DFT results

Within hybrid DFT (HSE06), O4TiV (Aem2) is found to have a calculated bandgap of 2.72 eV.
Within hybrid DFT (HSE06), FeAlW2O8 (P-1) is found to have a calculated bandgap of 1.16 eV.
K2PbTe4Ti (P2/m) was studied in hybrid DFT (HSE06), where its calculated bandgap equals 0.35 eV.
Within hybrid DFT (HSE06), YSe3 (Cmcm) is found to have a calculated bandgap of 0.00 eV.
Ga5AlAs4Sb2 (P3m1) (+2.4% biaxial strain in the (0001) plane) was studied in PBEsol+D3(BJ), where its calculated bandgap equals 0.00 eV.
Mg2Zn4Se5Te (Cm) (+2% biaxial strain in the (100) plane) was studied in hybrid DFT (HSE06), where its calculated bandgap equals 2.03 eV.
Within hybrid DFT (HSE06), Br2Cs4O (I4/mmm) is found to have a calculated bandgap of 1.76 eV.
Within hybrid DFT (HSE06), FePt4 (C2/m) is found to have a calculated bandgap of 0.00 eV.